DFT results

Task: estimate the DFT (r2SCAN) result for the (10-10) surface of Ag3Co(CN)6 (P-31m) (ending in half a plane of Ag over 2 N).
Answer: outward displacement of the outermost Ag atoms relative to the slab centre -0.50 Å